DFT results

When a tetragonal cadmium diarsenide (100)/trigonal lanthanum oxide (01-11) junction is calculated with r2SCAN+rVV10, the ideal work of separation is 0.60 J/m^2, the shortest distance across the interface is 2.19 Å and the interfacial dipole is 1.60 eV.

We ran r2SCAN+rVV10 on Rb2U2Se5 (rubidium uranium selenide) (Cmce, #64) and found that its mean atomic volume is 29.1 Å³/atom.

When Sr3PtO6 (R-3) is calculated with DFT-r2SCAN, the Fermi-level density of states g(EF) in the presence of SOC is 0.30 per eV per atom.

We ran DFT-r2SCAN on the V-Ir-Pt compound V5Ir4Pt (P4/mmm, #123) and found that its average Bader volume of V is 9.3 Å3, its average Bader volume of Ir is 18.1 Å3 and its average Bader volume of Pt is 18.8 Å3.